DFT results

| formula | space group | method | total magnetization [μB per formula unit] |
|---|---|---|---|
| triclinic C20H24CuN2O4 | P-1 | r²SCAN+rVV10 | 1.00 |
| trigonal Tl2ReF6 | P-3m1 | r2SCAN meta-GGA | 0.00 |